DFT results

Tl₈PaSe₆ in #148 by r²SCAN+rVV10 => calculated E_g (direct) 0.34 eV, calculated SOC-corrected band gap 0.07 eV